Computed values

| Formula | Space group | Theory | DOS within ~0.4 eV of E_F [states/eV per atom] |
|---|---|---|---|
| BaAl2Ge2 | #139 | GGA-PBEsol | 0.248 |